Simulation summary

compound & functional & remark & κ$_{AF}$(300 K) [W m⁻¹ K⁻¹] & heat diffusivity at 300 K [mm²/s] \\
\hline
glassy La$_2$O$_3$-Nb$_2$O$_5$ (molar ratio 61:39) & r2SCAN+rVV10 & a learned potential made the glass; this method failed its lab check; its conductivities tend to be low & 0.707 & 0.328 \\
glassy Al$_2$O$_3$-B$_2$O$_3$ (45 mol% B$_2$O$_3$, balance Al$_2$O$_3$) & r2SCAN+rVV10 & a learned potential made the glass; this method failed its lab check; its conductivities tend to be low & 1.02 & 0.466 \\
glassy B$_{62}$N$_{29}$C$_9$ (3.236 g/cc) & r2SCAN+rVV10 & a learned potential made the glass; the glass is under strong stress; this method failed its lab check; its conductivities tend to be low & 2.35 & 0.911 \\
amorphous Sn38Zn36In26 oxide & r2SCAN+rVV10 & a learned potential made the glass; this method failed its lab check; its conductivities tend to be low & 0.810 & 0.312 \\
glassy Se$_{41}$Ge$_{31}$As$_{28}$ & r2SCAN+rVV10 & a learned potential made the glass; this method failed its lab check; its conductivities tend to be low & 0.173 & 0.122 \\
glassy In$_2$O$_3$-SnO$_2$-ZnO (41.8 mol% In$_2$O$_3$ and 14.2 mol% ZnO, balance SnO$_2$) & r2SCAN+rVV10 & a learned potential made the glass; this method failed its lab check; its conductivities tend to be low & 0.804 & 0.325 \\
glassy HfO$_2$-TiO$_2$ (45 mol% TiO$_2$, balance HfO$_2$) & r2SCAN+rVV10 & a learned potential made the glass; this method failed its lab check; its conductivities tend to be low & 0.896 & 0.345 \\
amorphous Ag5Se95 & r2SCAN+rVV10 & a learned potential made the glass; this method failed its lab check; its conductivities tend to be low & 0.146 & 0.108 \\